Simulation summary

| crystal | symmetry | case | method | median free path (heat carriers) [nm] | median speed (heat carriers) [km/s] | median lifetime (heat carriers) [ps] |
|---|---|---|---|---|---|---|
| EuSbO4 | P21/c | at 300 K | r²SCAN | 49 | 2.9 | 14 |
| SrAg(SeO3)2 | C2/c | at 300 K | r²SCAN | 16 | 1.9 | 6.8 |
| Sr4GaTaO8 (strontium gallium tantalum oxide) | Cmmm | at 300 K | r²SCAN | 11 | 3.0 | 3.9 |
| half-Heusler NbCoSn | - | at 600 K | r²SCAN | 27 | 3.0 | 6.8 |
| SrCa3Si2 (strontium calcium silicide) | Pmc21 | at 600 K | r²SCAN | 8.4 | 2.6 | 2.9 |
| CaZrGeO5 | P-1 | at 600 K | r²SCAN | 2.0 | 3.3 | 0.74 |
| Mg2FeTaO6 (magnesium iron tantalum oxide) | R3 | at 300 K | r2SCAN+U | 67 | 3.8 | 17 |
| defect chalcopyrite ZnGa2Te4 | - | at 300 K | r2SCAN+rVV10 | 88 | 1.7 | 45 |